Computed values

Q: What does r²SCAN+rVV10 give for MnSrBaS₃ in Pnma (at 300 K)?
A: The κ_lat (a axis) is 2.5 W/m-K, the lattice thermal conductivity κ_l in the b direction is 3.2 W/m-K and the lattice thermal conductivity along [001] is 1.9 W/m-K.

Task: estimate the r²SCAN+U result for CuAg₂P₄O₁₂ in C2/c.
Answer: Cu magnetic moment 0.77 Bohr magnetons

Task: estimate the r2SCAN meta-GGA result for (H3O)BePO4 in Pna21.
Answer: principal EFG component V_zz at the Be site 0.073 ×10²¹ V/m², Be quadrupolar asymmetry parameter η_Q 0.23, abs(C_Q) for Be 0.093 MHz, highest nuclear quadrupole resonance frequency of beryllium 0.047 MHz, principal EFG component V_zz at the P site -1.36 ×10²¹ V/m² and P quadrupolar asymmetry parameter η_Q 0.84

Q: What does r²SCAN+rVV10 give for amorphous As5Te50S45 (remark: a learned potential made the glass; this method failed its lab check; its conductivities tend to be low)?
A: The harmonic (Allen-Feldman) thermal conductivity at 600 K is 0.140 W/m-K.

Task: estimate the r2SCAN meta-GGA result for GaRu₃Sc₃Ge₂ in P-62m.
Answer: enthalpy of formation -0.8 eV per atom

Task: estimate the r2SCAN meta-GGA result for LaCaGe₃ in Cmcm.
Answer: ρ 5.40 g cm⁻³, energy above the convex hull of competing phases 46 meV per atom, E_coh 4.25 eV per atom and D(E_F) 0.37 per eV per atom

Task: estimate the r2SCAN meta-GGA result for SnAgTi₂ in P4/mmm.
Answer: elastic stiffness constant C11 163 GPa, elastic stiffness constant C12 94.7 GPa, elastic stiffness constant C13 79.4 GPa, elastic stiffness constant C33 185 GPa, elastic stiffness constant C44 80.4 GPa and elastic stiffness constant C66 84.7 GPa

Q: What does r2SCAN meta-GGA give for α-cristobalite GeO2 in P41212?
A: The NLO coefficient d_powder is 0.00 pm/V and the largest nonlinear optical coefficient d with fundamental and second harmonic polarised in the same direction is 0.00 pm/V.